Simulation summary

Compound, Symmetry, System, Method, Softest optical mode frequency at q = 0 (negative if unstable) [cm-1]
Cu4Sn, I4/m, -0.8% biaxial strain in the (001) plane, r²SCAN, 105.6
Mg3Pb3Se5Te, P3m1, on the lattice of Cd3Mg3Se5Te, r²SCAN, -39.00
V4InGa, C2/m, -, PET-OMat-S (machine-learned potential), 116.0
Al8CoTi2, P4/mmm, -, MACE-MPA-0 (machine-learned potential), 129.1